## CoNi4Si10 [I4/m]
DFT (LDA) results
unit-cell volume: 378.8 Å³
number of formula units Z: 2